| Compound | Symmetry | System | Method | Remark | Result |
|---|---|---|---|---|---|
| crystalline Nb3Pt on amorphous Al2O3 with 4.5 O/nm² between them | - | - | r2SCAN with HSE06 band edges | a learned potential made the glass; doubtful | E_F − E_v at the interface 3.952 eV |
| LiAmW2O8 | P2/c | - | r2SCAN | - | CBM effective mass 3.80 m_e |
| LaAg2Ga | Amm2 | - | r2SCAN | - | volume-normalised absorption cross-section of a small spherical particle in water over 400–700 nm 20 μm²/μm³; volume-normalised absorption cross-section of a small spherical particle in water over 700–1350 nm 5.1 μm²/μm³ |
| Ba1 In2 Se2 Te2 | Cccm, #66 | - | r2SCAN+D3(BJ)-ATM | - | hole effective mass (harmonic mean over directions) 0.762 m_e |
| As2 Ca6 Cl3 P1 | C2/m, #12 | - | HSE06 | - | calculated energy band gap 2.11 eV |
| Tl2AgZnBr5 | Cmc21 | - | r2SCAN+rVV10 | - | E above hull 16 meV/atom; atomization energy per atom 2.74 eV per atom; ρ_calc 6.13 g/cm^3; formation energy with SOC -0.817 eV per atom |
| Ag1 Ti2 | I4/mmm, #139 | Ca at the Ti position (CaTi), 1 in 18 | PBEsol | - | DOS within ~0.4 eV of E_F 0.762 states/eV per atom |
| CuPt-ordered InGaP2 | R3m, #160 | P antisite on the Ga site (PGa) | HSE06 | - | ε(+2/+1) − E_v 0.67 eV; E_c − ε(+2/+1) 0.82 eV; ε(+1/0) − E_v 0.87 eV; E_c − ε(+1/0) 0.61 eV |
| Be1 Te3 Zn2 | P3m1, #156 | at 2 GPa | r2SCAN | - | V/N 25.7 Å³ per atom |
| Hg3 Se3 Sn1 Te1 | Amm2, #38 | - | HSE06 | doubtful: it includes the strain energy of another functional's geometry | formation energy -0.17 eV per atom |
| Co2 Sn3(0001) slab | P63/mmc, #194 | 12.6 Å film | PBEsol | - | calculated energy band gap 0.00 eV |
| O4 W1 Zn2 | C2/c, #15 | Nb at the W position (NbW) | HSE06 | - | ε(0/-1) − E_v 0.02 eV; E_c − ε(0/-1) 1.85 eV |
| Ag2 S3 Si1 | P21/c, #14 | Si(2p3/2) photoemission peak | HSE06 | - | core-electron binding energy (CEBE) measured from the VB top 100.27 eV |
| MgCoGa5 | P4/mmm | - | r2SCAN | - | volume-normalised absorption cross-section of a small spherical particle in water over 400–700 nm 8.5 μm²/μm³; volume-normalised absorption cross-section of a small spherical particle in water over 700–1350 nm 3.0 μm²/μm³ |
| α-BaZrP2O8 | C2/m, #12 | Cl at the O position (ClO) (site 2 of 3), 1 in 32 | MS-PBEl | - | calculated max. energy gap near E_F 4.244 eV; calculated energy gap between occupied and unoccupied states 0.484 eV |
| Mo1 S8 V3 | Cm, #8 | - | r2SCAN+rVV10 | - | logarithmic volume derivative of the magnetic moment 0.90; K 37.5 GPa |